[the static χ⁽²⁾, static, by perturbation theory] trigonal Sr2MgH6 (P-3m1, No. 164): maximum static SHG coefficient for parallel polarizations = 0.00 pm/V, static Kurtz–Perry effective NLO coefficient d_KP = 0.00 pm/V